Simulation summary

We ran r2SCAN+rVV10 on hexagonal TaSeS (#186) and found that its unit-cell volume (6 atoms) is 125.2 Å³ and its volume per atom is 20.86 Å³.